DFT results

IrCuBe2 in No. 225 | PBEsol | density: 11.25 g cm⁻³ | DOS at EF: 0.29 per eV per atom
ordered Hf0.5Zr0.5O2 in No. 88 | r²SCAN | density: 8.25 g cm⁻³ | energy relative to the most stable decomposition products: 38 meV per atom | cohesive energy Ec: 7.64 eV atom⁻¹
LiSiBO4 in No. 82 | r²SCAN | density: 2.78 g cm⁻³ | energy relative to the most stable decomposition products: 65 meV per atom | cohesive energy Ec: 6.11 eV atom⁻¹
Li2SrMg2P in No. 63 | r²SCAN | density: 2.28 g cm⁻³ | cohesive energy Ec: 2.48 eV atom⁻¹ | DOS at EF: 0.201 per eV per atom
ThNiP in No. 187 | r²SCAN | density: 9.69 g cm⁻³ | energy relative to the most stable decomposition products: 26 meV per atom | cohesive energy Ec: 5.94 eV atom⁻¹ | DOS at EF: 0.85 per eV per atom
ordered In0.25Ga0.75 in No. 8 | r²SCAN | density: 6.24 g cm⁻³ | cohesive energy Ec: 2.70 eV atom⁻¹ | DOS at EF: 0.18 per eV per atom
L-SbOF | r²SCAN | density: 4.91 g cm⁻³ | energy relative to the most stable decomposition products: 30 meV per atom | cohesive energy Ec: 3.97 eV atom⁻¹
Li2BeSiS4 in No. 82 | r²SCAN | density: 2.09 g cm⁻³ | energy relative to the most stable decomposition products: -12 meV per atom | cohesive energy Ec: 4.15 eV atom⁻¹
LiPdH in No. 131 | PBEsol | density: 6.05 g cm⁻³ | DOS at EF: 0.14 per eV per atom
SrCaAl4 in F-43m | r²SCAN | density: 2.92 g cm⁻³ | energy relative to the most stable decomposition products: 18 meV per atom | cohesive energy Ec: 3.35 eV atom⁻¹ | DOS at EF: 0.44 per eV per atom
Fe3VO6 in No. 7 | r²SCAN+U | density: 5.14 g cm⁻³ | energy relative to the most stable decomposition products: 8 meV per atom
TiCoB in No. 189 | PBEsol | density: 6.53 g cm⁻³ | DOS at EF: 0.33 per eV per atom
Bi in I41/acd | r²SCAN+rVV10 | density: 11.00 g cm⁻³ | energy relative to the most stable decomposition products: 127 meV per atom | cohesive energy Ec: 2.42 eV atom⁻¹ | DOS at EF: 0.58 per eV per atom; vs measured: Bi (R-3m): cohesive energy 2.16 eV per atom (enthalpy of atomization); Bi (rhombohedral, R-3m): density 9.78 g/cm³ (293 K)
ordered Cs0.5Rb0.5Br3 in No. 11 | r²SCAN | density: 3.79 g cm⁻³ | energy relative to the most stable decomposition products: 0 meV per atom | cohesive energy Ec: 2.26 eV atom⁻¹
BaIr3B2 in P6/mmm | r²SCAN | density: 14.27 g cm⁻³ | cohesive energy Ec: 6.38 eV atom⁻¹ | DOS at EF: 0.183 per eV per atom
ZnCrO4 in No. 63 | r²SCAN | density: 4.21 g cm⁻³ | energy relative to the most stable decomposition products: -51 meV per atom | cohesive energy Ec: 4.49 eV atom⁻¹
Nb3Pd8In7 in No. 123 | r²SCAN | density: 10.23 g cm⁻³ | energy relative to the most stable decomposition products: 17 meV per atom | cohesive energy Ec: 4.30 eV atom⁻¹ | DOS at EF: 0.43 per eV per atom
K2Ag4Cr3O12 in No. 1, without spin polarization | r²SCAN+U | density: 4.29 g cm⁻³
Li2AgAu in No. 225 | r²SCAN | density: 8.76 g cm⁻³ | energy relative to the most stable decomposition products: -9 meV per atom | cohesive energy Ec: 2.73 eV atom⁻¹ | DOS at EF: 0.23 per eV per atom
CaLa3ON3 in No. 160 | r²SCAN+rVV10 | density: 6.10 g cm⁻³ | energy relative to the most stable decomposition products: 47 meV per atom | cohesive energy Ec: 5.98 eV atom⁻¹
zinc-blende CuBr | r²SCAN | density: 5.27 g cm⁻³ | cohesive energy Ec: 2.94 eV atom⁻¹; vs measured: density 5.1 g/cm³, cohesive energy 2.9 eV per atom
RbPd2F5 in No. 74 | r²SCAN | density: 5.03 g cm⁻³ | energy relative to the most stable decomposition products: 3 meV per atom | cohesive energy Ec: 3.53 eV atom⁻¹
W2Mo3Se2S8 in No. 156 | r²SCAN+D4 | density: 6.34 g cm⁻³ | energy relative to the most stable decomposition products: 22 meV per atom
TlNbSe3 in Cmc21 | r²SCAN | density: 6.39 g cm⁻³ | energy relative to the most stable decomposition products: 54 meV per atom | cohesive energy Ec: 3.95 eV atom⁻¹ | DOS at EF: 0.09 per eV per atom